Computed values

rhombohedral Cd$_4$ZnSe$_5$ (cadmium zinc selenide) (space group No. 160), mobile holes (h⁺) by HSE06 + spin-orbit coupling -> (S²σ/τ)_max at T = 300 K 4.5 ×10¹⁰ W/(m K² s), (S²σ/τ)_max at T = 600 K 16 ×10¹⁰ W/(m K² s)
trigonal In$_2$SeS$_2$ (space group No. 164), mobile holes (h⁺) by HSE06 + spin-orbit coupling -> (S²σ/τ)_max at T = 300 K 33 ×10¹⁰ W/(m K² s), (S²σ/τ)_max at T = 600 K 76 ×10¹⁰ W/(m K² s), (S²σ/τ)_max at T = 900 K 110 ×10¹⁰ W/(m K² s)
SrGaAlSe4 (space group P4/nbm), valence-band holes by r2SCAN + spin-orbit coupling -> (S²σ/τ)_max at T = 300 K 16 ×10¹⁰ W/(m K² s), (S²σ/τ)_max at T = 600 K 30 ×10¹⁰ W/(m K² s), (S²σ/τ)_max at T = 900 K 40 ×10¹⁰ W/(m K² s)
trigonal MgBe$_2$As$_2$ (magnesium beryllium arsenide) (space group No. 164), mobile holes (h⁺) by HSE06 + spin-orbit coupling -> (S²σ/τ)_max at T = 300 K 4.6 ×10¹⁰ W/(m K² s), (S²σ/τ)_max at T = 600 K 17 ×10¹⁰ W/(m K² s), (S²σ/τ)_max at T = 900 K 36 ×10¹⁰ W/(m K² s)
Tl3SbS3 (space group R3m), holes by r2SCAN + spin-orbit coupling (remark: The undoped crystal's own electrons and holes change the coefficient by 10 μV/K or more up to 10¹⁸ per cm³ at 900 K, and the second set's often at heavier doping and lower temperature too. Those values hang on the gap, and on giving electrons and holes the same relaxation time. r2SCAN usually makes a gap too narrow. HSE06 gives these bands a gap of 1.58 eV) -> max. power factor/τ (Seebeck magnitude ≥ 100 μV/K, T = 300 K) 14 ×10¹⁰ W/(m K² s)
BaHgS2 (space group Pmc21), electrons by r2SCAN + spin-orbit coupling -> (S²σ/τ)_max at T = 300 K 2.8 ×10¹⁰ W/(m K² s), (S²σ/τ)_max at T = 600 K 6.8 ×10¹⁰ W/(m K² s), (S²σ/τ)_max at T = 900 K 11 ×10¹⁰ W/(m K² s)
Ca2MgBi2 (space group Cmc21), holes by HSE06 + spin-orbit coupling -> max. power factor/τ (Seebeck magnitude ≥ 100 μV/K, T = 300 K) 1.8 ×10¹⁰ W/(m K² s), max. power factor/τ (Seebeck magnitude ≥ 100 μV/K, T = 600 K) 5.0 ×10¹⁰ W/(m K² s), max. power factor/τ (Seebeck magnitude ≥ 100 μV/K, T = 900 K) 13 ×10¹⁰ W/(m K² s)
K2NaAlP2 (space group Ibam), electrons by r2SCAN + spin-orbit coupling -> max. power factor/τ (Seebeck magnitude ≥ 100 μV/K, T = 300 K) 8.2 ×10¹⁰ W/(m K² s)
tetragonal Ag$_5$(PO$_4$)Te (space group No. 129), mobile holes (h⁺) by HSE06 + spin-orbit coupling -> max. power factor/τ (Seebeck magnitude ≥ 100 μV/K, T = 300 K) 18 ×10¹⁰ W/(m K² s)
tetragonal Rb$_3$ZnH$_5$ (rubidium zinc hydride) (space group No. 140), electron transport by r2SCAN + spin-orbit coupling -> (S²σ/τ)_max at T = 300 K 11 ×10¹⁰ W/(m K² s), (S²σ/τ)_max at T = 600 K 33 ×10¹⁰ W/(m K² s), (S²σ/τ)_max at T = 900 K 58 ×10¹⁰ W/(m K² s)
monoclinic As$_2$Se$_2$S (space group No. 12), electron transport by HSE06 + spin-orbit coupling -> (S²σ/τ)_max at T = 300 K 5.6 ×10¹⁰ W/(m K² s), (S²σ/τ)_max at T = 600 K 16 ×10¹⁰ W/(m K² s)
triclinic Ag$_6$SeSF$_2$ (space group No. 1), electron transport by r2SCAN + spin-orbit coupling (remark: The undoped crystal's own electrons and holes change the coefficient by 10 μV/K or more up to 10¹⁸ per cm³ at 900 K, and the second set's often at heavier doping and lower temperature too. Those values hang on the gap, and on giving electrons and holes the same relaxation time. r2SCAN usually makes a gap too narrow. HSE06 gives these bands a gap of 1.28 eV) -> (S²σ/τ)_max at T = 300 K 3.9 ×10¹⁰ W/(m K² s), (S²σ/τ)_max at T = 600 K 12 ×10¹⁰ W/(m K² s), (S²σ/τ)_max at T = 900 K 22 ×10¹⁰ W/(m K² s)
monoclinic MgBe$_2$Te$_3$ (magnesium beryllium telluride) (space group No. 9), electron transport by HSE06 + spin-orbit coupling -> (S²σ/τ)_max at T = 300 K 7.0 ×10¹⁰ W/(m K² s), (S²σ/τ)_max at T = 600 K 22 ×10¹⁰ W/(m K² s), (S²σ/τ)_max at T = 900 K 39 ×10¹⁰ W/(m K² s)
ZnPdPt2O6 (space group Cmmm), holes by HSE06 + spin-orbit coupling -> (S²σ/τ)_max at T = 300 K 20 ×10¹⁰ W/(m K² s), (S²σ/τ)_max at T = 600 K 36 ×10¹⁰ W/(m K² s), (S²σ/τ)_max at T = 900 K 46 ×10¹⁰ W/(m K² s)
orthorhombic Li$_5$ReN$_4$ (lithium rhenium nitride) (space group No. 59), mobile holes (h⁺) by r2SCAN + spin-orbit coupling -> (S²σ/τ)_max at T = 300 K 19 ×10¹⁰ W/(m K² s), (S²σ/τ)_max at T = 600 K 32 ×10¹⁰ W/(m K² s), (S²σ/τ)_max at T = 900 K 35 ×10¹⁰ W/(m K² s)
tetragonal MgBeSn$_2$P$_4$ (magnesium beryllium tin phosphide) (space group No. 82), mobile holes (h⁺) by r2SCAN + spin-orbit coupling -> (S²σ/τ)_max at T = 300 K 14 ×10¹⁰ W/(m K² s), (S²σ/τ)_max at T = 600 K 45 ×10¹⁰ W/(m K² s), (S²σ/τ)_max at T = 900 K 79 ×10¹⁰ W/(m K² s)